First-principles data

## ordered CoGa$_{0.75}$Al$_{0.25}$ (P4/mmm)
r2SCAN results
lattice vibrational entropy at 50 K: 2.2 J/(mol K)
lattice vibrational entropy at 100 K: 12.6 J/(mol K)
lattice vibrational entropy at 200 K: 35.6 J/(mol K)
lattice vibrational entropy at 298 K: 52.8 J/(mol K)
lattice vibrational entropy at 600 K: 85.8 J/(mol K)
lattice vibrational entropy at 1000 K: 111.0 J/(mol K)

## RbCr(C$_2$O$_4$)$_2$·2H$_2$O (C2/m)
r²SCAN+U results
lattice vibrational entropy at 50 K: 42 J/(mol K)
lattice vibrational entropy at 100 K: 108 J/(mol K)
lattice vibrational entropy at 200 K: 224 J/(mol K)
lattice vibrational entropy at 298 K: 320 J/(mol K)
lattice vibrational entropy at 600 K: 546 J/(mol K)
lattice vibrational entropy at 1000 K: 750 J/(mol K)

## ScPSe$_2$S$_2$ (P-1)
r²SCAN+rVV10 results
lattice vibrational entropy at 50 K: 21.0 J/(mol K)
lattice vibrational entropy at 100 K: 60.6 J/(mol K)
lattice vibrational entropy at 200 K: 129.0 J/(mol K)
lattice vibrational entropy at 298 K: 178.8 J/(mol K)
lattice vibrational entropy at 600 K: 276.6 J/(mol K)
lattice vibrational entropy at 1000 K: 351.0 J/(mol K)

## garnet-type Zn$_3$Ca$_3$Te$_2$O$_{12}$
r2SCAN results
lattice vibrational entropy at 50 K: 20 J/(mol K)
lattice vibrational entropy at 100 K: 86 J/(mol K)
lattice vibrational entropy at 200 K: 244 J/(mol K)
lattice vibrational entropy at 298 K: 380 J/(mol K)
lattice vibrational entropy at 600 K: 680 J/(mol K)
lattice vibrational entropy at 1000 K: 922 J/(mol K)

## Cu$_2$ZrP$_2$ (P-3m1)
r2SCAN results
lattice vibrational entropy at 50 K: 10.5 J/(mol K)
lattice vibrational entropy at 100 K: 42.0 J/(mol K)
lattice vibrational entropy at 200 K: 100.5 J/(mol K)
lattice vibrational entropy at 298 K: 143.5 J/(mol K)
lattice vibrational entropy at 600 K: 226.0 J/(mol K)
lattice vibrational entropy at 1000 K: 288.5 J/(mol K)

## ordered BeSe$_{0.5}$S$_{0.5}$ (P-4m2)
r2SCAN results
lattice vibrational entropy at 50 K: 1.6 J/(mol K)
lattice vibrational entropy at 100 K: 7.8 J/(mol K)
lattice vibrational entropy at 200 K: 22.8 J/(mol K)
lattice vibrational entropy at 298 K: 36.2 J/(mol K)
lattice vibrational entropy at 600 K: 66.2 J/(mol K)
lattice vibrational entropy at 1000 K: 90.4 J/(mol K)

## BiBaNa (P-62m)
r²SCAN+rVV10 results
lattice vibrational entropy at 50 K: 29.4 J/(mol K)
lattice vibrational entropy at 100 K: 67.2 J/(mol K)
lattice vibrational entropy at 200 K: 114.6 J/(mol K)
lattice vibrational entropy at 298 K: 143.7 J/(mol K)
lattice vibrational entropy at 600 K: 195.3 J/(mol K)
lattice vibrational entropy at 1000 K: 233.4 J/(mol K)

## rhombohedral trinickel disulphide (Ni3S2)
r2SCAN results
lattice vibrational entropy at 50 K: 6.0 J/(mol K)
lattice vibrational entropy at 100 K: 29.0 J/(mol K)
lattice vibrational entropy at 200 K: 82.5 J/(mol K)
lattice vibrational entropy at 298 K: 124.0 J/(mol K)
lattice vibrational entropy at 600 K: 205.5 J/(mol K)
lattice vibrational entropy at 1000 K: 268.0 J/(mol K)
measured: standard entropy 133.9 J/(mol K) (298 K)

## MgGa2TeSe3 (P1)
r²SCAN+rVV10 results
lattice vibrational entropy at 50 K: 37.1 J/(mol K)
lattice vibrational entropy at 100 K: 96.6 J/(mol K)
lattice vibrational entropy at 200 K: 189.7 J/(mol K)
lattice vibrational entropy at 298 K: 253.4 J/(mol K)
lattice vibrational entropy at 600 K: 371.7 J/(mol K)
lattice vibrational entropy at 1000 K: 459.9 J/(mol K)

## CaSr$_2$As$_2$ (Ibam)
r²SCAN+rVV10 results
lattice vibrational entropy at 50 K: 29.5 J/(mol K)
lattice vibrational entropy at 100 K: 81.0 J/(mol K)
lattice vibrational entropy at 200 K: 154.0 J/(mol K)
lattice vibrational entropy at 298 K: 201.0 J/(mol K)
lattice vibrational entropy at 600 K: 286.5 J/(mol K)
lattice vibrational entropy at 1000 K: 349.5 J/(mol K)

## magnesium orthogermanate (Mg2GeO4) (Imma)
r2SCAN results
lattice vibrational entropy at 50 K: 2.1 J/(mol K)
lattice vibrational entropy at 100 K: 14.0 J/(mol K)
lattice vibrational entropy at 200 K: 54.6 J/(mol K)
lattice vibrational entropy at 298 K: 97.3 J/(mol K)
lattice vibrational entropy at 600 K: 198.1 J/(mol K)
lattice vibrational entropy at 1000 K: 282.1 J/(mol K)

## barium boride (BaB6) (Pm-3m)
r2SCAN results
lattice vibrational entropy at 50 K: 4.2 J/(mol K)
lattice vibrational entropy at 100 K: 17.5 J/(mol K)
lattice vibrational entropy at 200 K: 46.9 J/(mol K)
lattice vibrational entropy at 298 K: 78.4 J/(mol K)
lattice vibrational entropy at 600 K: 163.1 J/(mol K)
lattice vibrational entropy at 1000 K: 242.2 J/(mol K)
measured: standard entropy 24.52 cal/(mol K) (298 K)

## CsCl-type PtSc
r2SCAN results
lattice vibrational entropy at 50 K: 20.4 J/(mol K)
lattice vibrational entropy at 100 K: 41.2 J/(mol K)
lattice vibrational entropy at 200 K: 70.0 J/(mol K)
lattice vibrational entropy at 298 K: 88.6 J/(mol K)
lattice vibrational entropy at 600 K: 122.8 J/(mol K)
lattice vibrational entropy at 1000 K: 148.0 J/(mol K)

## MoV$_3$S$_8$ (Cm)
r²SCAN+rVV10 results
lattice vibrational entropy at 50 K: 13 J/(mol K)
lattice vibrational entropy at 100 K: 56 J/(mol K)
lattice vibrational entropy at 200 K: 168 J/(mol K)
lattice vibrational entropy at 298 K: 262 J/(mol K)
lattice vibrational entropy at 600 K: 454 J/(mol K)
lattice vibrational entropy at 1000 K: 602 J/(mol K)

## ordered Hf$_{0.5}$Zr$_{0.5}$O$_2$ (Cmmm)
r2SCAN results
lattice vibrational entropy at 50 K: 3.6 J/(mol K)
lattice vibrational entropy at 100 K: 14.4 J/(mol K)
lattice vibrational entropy at 200 K: 38.1 J/(mol K)
lattice vibrational entropy at 298 K: 59.1 J/(mol K)
lattice vibrational entropy at 600 K: 104.1 J/(mol K)
lattice vibrational entropy at 1000 K: 140.7 J/(mol K)

## ordered Cd$_{0.5}$Zn$_{0.5}$Se (R3m)
r²SCAN+rVV10 results
lattice vibrational entropy at 50 K: 13.6 J/(mol K)
lattice vibrational entropy at 100 K: 32.6 J/(mol K)
lattice vibrational entropy at 200 K: 61.0 J/(mol K)
lattice vibrational entropy at 298 K: 79.6 J/(mol K)
lattice vibrational entropy at 600 K: 113.8 J/(mol K)
lattice vibrational entropy at 1000 K: 139.0 J/(mol K)